Simulation summary

- BaY4Si5O17 in P2_1/m, no. 11, O vacancy defect (Vac_O), site 2a at 0 0 0: hybrid DFT (HSE06) (remark: further charges may be stable) (0/+2) CTL above the VBM 3.99 eV, (0/+2) CTL below the CBM 2.65 eV